| formula | symmetry | system | theory | result |
|---|---|---|---|---|
| MnCu3 | Pm-3m | - | r²SCAN | formation energy 0.01 eV/atom |
| Bi4Se4I3Br | Cm, #8 | - | HSE06+D3(BJ) | calculated energy gap 1.79 eV |
| a-TaSiMgOxNy (Ta:Si:Mg = 45:37:18, O:N = 74:26) | - | - | a learned potential | dens. 5.303 g/cm³; number density 72.234 atoms/nm³; average coordination number of the cations 4.742 |
| BiK3Te3 | P213, #198 | at 300 K | r²SCAN+rVV10 | cutoff frequency for 50% of the phonon heat transport 18 cm⁻¹; cutoff frequency for 90% of the phonon heat transport 41 cm⁻¹ |